Computed values

We ran PBE0 on strontium on the hafnium site paired with aluminum on the hafnium site (SrHf–AlHf) in ferroelectric orthorhombic HfO2 (remark: the host may rearrange around Al_Hf–Sr_Hf(0)) and found that its metastable E(+/0) - E_VBM is 0.83 eV. When niobium on the zirconium site paired with chlorine on the oxygen site (NbZr–ClO) in m-ZrO2 is calculated with HSE06 hybrid DFT, the metastable E(4+/3+) - E_VBM is 0.67 eV, the metastable E_CBM - E(4+/3+) is 4.54 eV, the metastable E(3+/2+) - E_VBM is 0.16 eV and the metastable E_CBM - E(3+/2+) is 5.05 eV.